Ca2NaOP in P4/mmm, no. 123 by r2SCAN → unit cell volume 94.26 Å³, number of atoms in the cell 5
Ga4HfTiW in I-4m2, no. 119 by r2SCAN → unit cell volume (Z = 2) 223.6 Å³, volume per atom 15.97 Å³
Cd2GeLi4O8Si in Pm, no. 6 by LDA → conventional cell volume 174.3 Å³, number of formula units Z 1, volume per atom 10.89 Å³
CuGaHg2S4 in Aem2, no. 39 by r2SCAN → cell volume 704.6 Å³, number of formula units Z 4
Mg2O6ScTa in R3, no. 146 by r2SCAN → cell volume (hexagonal axes, Z = 3) 329.5 Å³, volume per atom 10.98 Å³
Fe13Ir3 in P4/mmm by r2SCAN → volume of the conventional unit cell (Z = 1) 199.4 Å³, volume per atom 12.46 Å³
AlClSe in P21/m, no. 11 by r2SCAN+rVV10 → conventional cell volume (Z = 2) 157.7 Å³
AgGaPt2 in Fmmm, no. 69 by PET-OMat-S (machine-learned potential) → unit cell volume (Z = 4) 252.5 Å³
BInN5Sc3 in Imm2, no. 44 by r2SCAN → unit cell volume (20 atoms) 228.3 Å³, volume per atom 11.42 Å³
In4P3Sb in P-43m, no. 215 by PET-OMAD-S (machine-learned potential) → unit cell volume 220.0 Å³, number of formula units Z 1
BeCr3O6 in P21, no. 4 by r2SCAN+U → volume of the unit cell (Z = 2) 184.0 Å³
K2NiF4-type F4Rb2Zn in I4/mmm, no. 139 by r2SCAN → cell volume V (Z = 2) 233.4 Å³
N4NbTi3 in Pm-3m, no. 221 by PET-OMat-S (machine-learned potential) → unit cell volume 80.24 Å³, number of atoms in the cell 8, volume per atom 10.03 Å³
ordered Cs0.5K1.5Se3 in Cm, no. 8 by PET-MAD-S 1.6 (machine-learned potential) → cell volume (20 atoms) 662.5 Å³
BaSrF2 in R-3m by SOGGA → cell volume (hexagonal axes, 12 atoms) 328.0 Å³, volume per atom 27.34 Å³
NZnZr2 in R-3m, no. 166 by mBEEF → volume of the unit cell (hexagonal axes, Z = 3) 191.5 Å³
L12-ordered NiPd3 by r2SCAN → unit cell volume 56.00 Å³, number of formula units Z 1
GeMg3O in Pm-3m, no. 221 by vdW-DF2 → cell volume 78.44 Å³, number of formula units Z 1
CuRh3Al4 in Im-3m by r2SCAN → cell volume (Z = 2) 211.1 Å³
NbSe2Te2Ti in P2/m, no. 10 by r2SCAN+rVV10 → conventional cell volume (Z = 1) 147.6 Å³, volume per atom 24.60 Å³
Al4As2NP in P3m1, no. 156 by r2SCAN → unit cell volume 151.2 Å³, number of atoms in the cell 8
B1 MgO by SCAN → cell volume 74.27 Å³, number of atoms in the cell 8
C2CrTa in P4/mmm, no. 123 by MACE-MPA-0 (machine-learned potential) → unit cell volume (Z = 1) 40.04 Å³
Ti4AuGaC2 in P-6m2 by AM05 → unit cell volume 107.1 Å³, number of formula units Z 1, volume per atom 13.39 Å³
BH2NO in P212121, no. 19 by HSE06+D3 → volume of the unit cell 184.0 Å³, number of formula units Z 4, volume per atom 9.200 Å³
B4CuFe2Pt in Pm, no. 6 by PBEsol → cell volume V 68.93 Å³, number of atoms in the cell 8
ordered Sr0.5Ca0.5PbTe0.5Se0.5S in Pm, no. 6 by r2SCAN-L → volume of the unit cell 232.8 Å³, number of atoms in the cell 8
Ho5Tl3 in P63/mcm, no. 193 by PBE → cell volume (Z = 2) 462.6 Å³, volume per atom 28.91 Å³
ordered InP0.5Sb0.5 in P-4m2, no. 115 by PBE → cell volume 99.52 Å³, number of atoms in the cell 4
Ba5SSe4 in Immm, no. 71 by PET-OMat-S (machine-learned potential) → volume of the unit cell 732.5 Å³, number of formula units Z 2, volume per atom 36.62 Å³
galena (PbS) in Fm-3m, no. 225 by optB86b-vdW → unit cell volume (Z = 4) 210.2 Å³
AsIn4N3 in P-43m, no. 215 by PBE → unit-cell volume 151.0 Å³, number of atoms in the cell 8